orthorhombic ordered Ga0.5Al0.5As0.5Sb0.5 (Pmm2), at 4.5 gigapascals
functional: r²SCAN
remark: doubtful: the pseudopotential, basis or grid may have caused an error
lowest zone-center optical phonon frequency (negative if imaginary): 67.75 cm-1